First-principles data

| formula | symmetry | method | result |
|---|---|---|---|
| LaZnAl | Imm2 | r²SCAN+D4 | unit-cell volume 273.0 Å³; number of atoms in the cell 12; volume per atom 22.75 Å³ |
| AgBaInTe3 | P2_1/m, No. 11 | r²SCAN+rVV10 | cell volume V (Z = 2) 422.5 Å³ |